Simulation summary

r²SCAN predicts that SnO2 (P21/c) has a volume of the conventional unit cell of 666.4 Å³ and a number of atoms in the cell of 48.
PBE+D3(BJ) predicts that MoZrS4 (P-6m2) has a volume of the conventional unit cell of 115.8 Å³, a number of formula units Z of 1 and a volume per atom of 19.31 Å³.
GGA-PBE gives Co5TmSb (Pnma) a volume of the conventional unit cell (Z = 4) of 395.9 Å³ and a volume per atom of 14.14 Å³.
HSE predicts that Sr2Ge3O8 (C2/m) has a volume of the conventional unit cell of 327.3 Å³, a number of atoms in the cell of 26 and a volume per atom of 12.59 Å³.
HSE gives WAl2O6 (P-31m) a volume of the conventional unit cell of 83.16 Å³, a number of atoms in the cell of 9 and a volume per atom of 9.240 Å³.
WC gives TiHfSi2O8 (I-4m2) a volume of the conventional unit cell of 245.6 Å³, a number of atoms in the cell of 24 and a volume per atom of 10.23 Å³.
r²SCAN gives InPt2ScSr (I-4m2) a volume of the conventional unit cell of 228.6 Å³ and a number of formula units Z of 2.
LDA gives LaCuGa (Pnma) a volume of the conventional unit cell of 229.6 Å³ and a number of formula units Z of 4.
rev-vdW-DF2 predicts that α-GeS has a volume of the conventional unit cell (Z = 4) of 167.3 Å³.
PET-MAD-S 1.6+D3(BJ) (machine-learned potential) gives Bi4S3Te3 (C2/m) a volume of the conventional unit cell of 623.3 Å³ and a number of atoms in the cell of 20.
r2SCAN+rVV10 predicts that Cs2LuInBr6 (P21/c) has a volume of the conventional unit cell (Z = 2) of 764.6 Å³.
GGA-PBEsol predicts that Ga2CoO4 (Fd-3m) has a volume of the conventional unit cell of 578.8 Å³ and a number of formula units Z of 8.
PET-OMAD-S (machine-learned potential) predicts that BiInCdTe (R3m) has a volume of the conventional unit cell (hexagonal axes) of 433.3 Å³ and a number of atoms in the cell of 12.
GGA-PBEsol predicts that AlAu3Pd4 (I4/mmm) has a volume of the conventional unit cell (Z = 2) of 245.1 Å³ and a volume per atom of 15.32 Å³.
HSE06+D3 gives TeOS (P21/m) a volume of the conventional unit cell (Z = 2) of 117.1 Å³ and a volume per atom of 19.51 Å³.
AM05 predicts that MgLi2Cl4 (Cmmm) has a volume of the conventional unit cell of 280.4 Å³, a number of atoms in the cell of 14 and a volume per atom of 20.03 Å³.
rev-vdW-DF2 predicts that ZrHfO4 (I-42m) has a volume of the conventional unit cell of 533.0 Å³, a number of atoms in the cell of 48 and a volume per atom of 11.11 Å³.
HSE predicts that Li2BeS2 (I-42d) has a volume of the conventional unit cell (20 atoms) of 312.0 Å³.
SevenNet-0 (machine-learned potential) predicts that Ir4VSc3 (R-3m) has a volume of the conventional unit cell (hexagonal axes) of 385.5 Å³ and a number of formula units Z of 3.
HSE06+D3 gives alpha-TaBiO4 a volume of the conventional unit cell of 323.0 Å³, a number of atoms in the cell of 24 and a volume per atom of 13.46 Å³.
GGA-PBE gives ZrHf3N2 (Amm2) a volume of the conventional unit cell of 188.0 Å³ and a number of formula units Z of 2.
r2SCAN+rVV10 predicts that SrBiS2F (P4/nmm) has a volume of the conventional unit cell of 225.9 Å³ and a number of atoms in the cell of 10.
r2SCAN+U predicts that Mn6(PO4)4·H2O (Cc) has a volume of the conventional unit cell (Z = 4) of 1331 Å³.
r2SCAN-L gives CdGe2 (R-3m) a volume of the conventional unit cell (hexagonal axes, 9 atoms) of 205.6 Å³ and a volume per atom of 22.85 Å³.